1. MnMo3Ta4 (P4/mmm): r²SCAN C_abs/V of a small sphere in water (400–700 nm) 12 μm²/μm³, C_abs/V of a small sphere in water (700–1350 nm) 4.7 μm²/μm³
2. Ga5Rh6Zr (Cmmm): r²SCAN C_abs/V of a small sphere in water (400–700 nm) 12 μm²/μm³, C_abs/V of a small sphere in water (700–1350 nm) 5.5 μm²/μm³
3. Al8Cu2Co3 (Cmmm): r²SCAN C_abs/V of a small sphere in water (400–700 nm) 18 μm²/μm³, C_abs/V of a small sphere in water (700–1350 nm) 6.0 μm²/μm³
4. InAg2Sc (Fm-3m): r²SCAN C_abs/V of a small sphere in water (400–700 nm) 16 μm²/μm³, C_abs/V of a small sphere in water (700–1350 nm) 5.8 μm²/μm³
5. Ga2Ca3Si4 (C2/m): r²SCAN C_abs/V of a small sphere in water (400–700 nm) 16 μm²/μm³, C_abs/V of a small sphere in water (700–1350 nm) 10 μm²/μm³
6. La4GeP2S (P2/m): r²SCAN+rVV10 C_abs/V of a small sphere in water (400–700 nm) 14 μm²/μm³, C_abs/V of a small sphere in water (700–1350 nm) 8.4 μm²/μm³
7. Mn2CrB6 (Immm): r²SCAN C_abs/V of a small sphere in water (400–700 nm) 8.0 μm²/μm³, C_abs/V of a small sphere in water (700–1350 nm) 2.4 μm²/μm³
8. HfCuIn2 (P4/mmm): r²SCAN C_abs/V of a small sphere in water (400–700 nm) 13 μm²/μm³, C_abs/V of a small sphere in water (700–1350 nm) 6.2 μm²/μm³
9. RhTl3O3 (P21/m): r²SCAN+rVV10 C_abs/V of a small sphere in water (400–700 nm) 8.6 μm²/μm³, C_abs/V of a small sphere in water (700–1350 nm) 3.8 μm²/μm³
10. HfZrCTe (P-3m1): r²SCAN C_abs/V of a small sphere in water (400–700 nm) 18 μm²/μm³, C_abs/V of a small sphere in water (700–1350 nm) 5.9 μm²/μm³
11. Bi4PtPd (P4/mmm): r²SCAN+rVV10 C_abs/V of a small sphere in water (400–700 nm) 15 μm²/μm³, C_abs/V of a small sphere in water (700–1350 nm) 5.0 μm²/μm³
12. Pd5YAs (P4/mmm): r²SCAN C_abs/V of a small sphere in water (400–700 nm) 17 μm²/μm³, C_abs/V of a small sphere in water (700–1350 nm) 3.0 μm²/μm³
13. VNb2Si6 (C222): r²SCAN C_abs/V of a small sphere in water (400–700 nm) 7.5 μm²/μm³, C_abs/V of a small sphere in water (700–1350 nm) 3.0 μm²/μm³
14. Ca2La2Co (P4/mmm): r²SCAN C_abs/V of a small sphere in water (400–700 nm) 25 μm²/μm³, C_abs/V of a small sphere in water (700–1350 nm) 6.5 μm²/μm³
15. Zr2ScN3 (Immm): r²SCAN C_abs/V of a small sphere in water (400–700 nm) 53 μm²/μm³, C_abs/V of a small sphere in water (700–1350 nm) 1.6 μm²/μm³
16. Ta2NbW (Fm-3m): r²SCAN C_abs/V of a small sphere in water (400–700 nm) 14 μm²/μm³, C_abs/V of a small sphere in water (700–1350 nm) 5.3 μm²/μm³
17. Bi2PtTe (R-3m): r²SCAN+rVV10 C_abs/V of a small sphere in water (400–700 nm) 10 μm²/μm³, C_abs/V of a small sphere in water (700–1350 nm) 2.2 μm²/μm³
18. Pd5La3 (Cmcm): r²SCAN C_abs/V of a small sphere in water (400–700 nm) 14 μm²/μm³, C_abs/V of a small sphere in water (700–1350 nm) 7.0 μm²/μm³
19. Pd6Ca2GeB (R-3m): r²SCAN C_abs/V of a small sphere in water (400–700 nm) 22 μm²/μm³, C_abs/V of a small sphere in water (700–1350 nm) 7.9 μm²/μm³
20. TiFe4Au (F-43m): r²SCAN C_abs/V of a small sphere in water (400–700 nm) 14 μm²/μm³, C_abs/V of a small sphere in water (700–1350 nm) 3.8 μm²/μm³
21. AlRu4Zr3 (Pmmm): r²SCAN C_abs/V of a small sphere in water (400–700 nm) 8.5 μm²/μm³, C_abs/V of a small sphere in water (700–1350 nm) 4.8 μm²/μm³
22. RuMoV6 (Amm2): r²SCAN C_abs/V of a small sphere in water (400–700 nm) 9.7 μm²/μm³, C_abs/V of a small sphere in water (700–1350 nm) 3.5 μm²/μm³
23. Ti3SbN (C2/m): r²SCAN C_abs/V of a small sphere in water (400–700 nm) 14 μm²/μm³, C_abs/V of a small sphere in water (700–1350 nm) 4.4 μm²/μm³
24. GaNbTi (P63/mmc): r²SCAN C_abs/V of a small sphere in water (400–700 nm) 12 μm²/μm³, C_abs/V of a small sphere in water (700–1350 nm) 4.3 μm²/μm³
25. Bi4RhNiBa2 (Amm2): r²SCAN+rVV10 C_abs/V of a small sphere in water (400–700 nm) 20 μm²/μm³, C_abs/V of a small sphere in water (700–1350 nm) 7.6 μm²/μm³
26. AlNiBa (P213): r²SCAN C_abs/V of a small sphere in water (400–700 nm) 21 μm²/μm³, C_abs/V of a small sphere in water (700–1350 nm) 5.4 μm²/μm³
27. CoHoGe2 (Cmcm): r²SCAN C_abs/V of a small sphere in water (400–700 nm) 15 μm²/μm³, C_abs/V of a small sphere in water (700–1350 nm) 8.1 μm²/μm³
28. Ag2In3Ga9 (Immm): r²SCAN C_abs/V of a small sphere in water (400–700 nm) 5.3 μm²/μm³, C_abs/V of a small sphere in water (700–1350 nm) 1.6 μm²/μm³
29. Sn2Mg2CaSr (P3m1): r²SCAN C_abs/V of a small sphere in water (400–700 nm) 12 μm²/μm³, C_abs/V of a small sphere in water (700–1350 nm) 1.1 μm²/μm³
30. Al3CuCa2 (P63/mmc): r²SCAN C_abs/V of a small sphere in water (400–700 nm) 16 μm²/μm³, C_abs/V of a small sphere in water (700–1350 nm) 5.2 μm²/μm³
31. Cu3Ca5 (P4/mmm): r²SCAN C_abs/V of a small sphere in water (400–700 nm) 51 μm²/μm³, C_abs/V of a small sphere in water (700–1350 nm) 6.1 μm²/μm³
32. Ta3SiS6 (P63/mcm): r²SCAN C_abs/V of a small sphere in water (400–700 nm) 7.0 μm²/μm³, C_abs/V of a small sphere in water (700–1350 nm) 3.1 μm²/μm³